DFT results

Co2NiPd (space group P4/nmm, tetragonal) / DFT (r2SCAN) / average Bader volume of Co 10.8 Å3 / average Bader volume of Ni 11.4 Å3 / average Bader volume of Pd 14.5 Å3
K2TlPuF6 (space group P21/c, monoclinic) / r2SCAN+U / mean net atomic charge of K from Bader analysis 0.89 e / mean net atomic charge of Tl from Bader analysis 0.87 e / mean net atomic charge of Pu from Bader analysis 2.28 e / mean net atomic charge of F from Bader analysis -0.82 e
Cr(SO4)F (space group P-1, triclinic) / r2SCAN+U shifted to the HSE06 gap / static refractive index n(0) 1.72 / optical dielectric constant 2.97 / n at 589 nm 1.75 / static electronic birefringence 0.052 / birefringence Δn at 589 nm 0.061 / Abbe number 41
NiSc7Br12 (space group R-3, rhombohedral) / r2SCAN+rVV10 / atomic volume 25.9 A^3/atom
UMo13P9 (space group P-6m2, hexagonal) / DFT (r2SCAN) / Im ε_inter at ħω = 3 eV 18 / Im ε_inter at ħω = 5 eV 11
Ag3Sn5 (space group Cm, monoclinic) / DFT (PBEsol) / atomic volume 23.2 A^3/atom
C16H13N3O4 (space group P-1) / hybrid DFT (HSE06) / computed direct band gap 2.65 eV / computed E_g (with SOC) 2.61 eV
Nb3VBe4B4 (space group P-6m2, hexagonal) / DFT (r2SCAN) / magnetic moment per atom 0.00 μB per atom
Sr2Ti6O13 (space group C2/m) / r2SCAN+U / mean Sr on-site force constant 62 N/m / mean Ti on-site force constant 350 N/m / mean O on-site force constant 196 N/m
TiRuPt (space group Amm2, orthorhombic) / DFT (r2SCAN) / heat of formation -0.72 eV atom⁻¹
Au2Ga2C3 (space group R3m), on the lattice of Au2Al2C3 / revTPSS / computed E_g 0.00 eV
LaPd4Ag (space group F-43m, cubic) / DFT (r2SCAN) / stiffness matrix element C11 170 GPa / stiffness matrix element C12 104 GPa / stiffness matrix element C44 46.4 GPa